Computed values

Na2PdC2 (P-3m1), at 300 K by DFT (r2SCAN) → frequency below which heat is carried in 100 nm grains (50%) 74 cm-1
Ba2CuAl (R3m), (0001) surface, ending in Ba over CuAl by r2SCAN+rVV10 → mean surface energy 0.26 J/m², cleavage energy 32.2 meV/Å², mean tensile surface stress averaged over directions -0.5 N/m
Ga<sub>2</sub>CoF<sub>9</sub> (C2/m) by r2SCAN+U → distance to the next valence band of its spin 0.38 eV
non-crystalline Si<sub>0.78</sub>Mg<sub>0.22</sub>O<sub>0.817</sub>N<sub>0.642</sub> by DFT (r2SCAN) (remark: a learned potential made the glass) → static dielectric constant 7.688
K<sub>6</sub>Si<sub>2</sub>O<sub>7</sub> (P2<sub>1</sub>/c), missing potassium atom, Wyckoff 4e, fractional coordinates (0.47, 0.15, 0.09), defect formation energy minimized over allowed chemical potentials by r2SCAN with HSE06 band edges (remark: further charges may be stable) → formation energy with Fermi level at valence band top (charge 0) 0.93 eV, formation energy with Fermi level at valence band top (charge -1) 2.50 eV
PuZnF<sub>5</sub> (C2/c) by r2SCAN+U → net moment 0.00 μB/atom
GaSbAl<sub>4</sub>N<sub>2</sub>P<sub>4</sub> (Cm) by PET-OMAD-S (machine-learned potential) (remark: without LO-TO splitting) → top optical phonon 715 cm-1
Sc<sub>6</sub>BiSe<sub>3</sub>S<sub>2</sub> (C2/m) by DFT (r2SCAN) → absorption of a small sphere in water (400 to 700 nm) 24 μm²/μm³, absorption of a small sphere in water (700 to 1350 nm) 12 μm²/μm³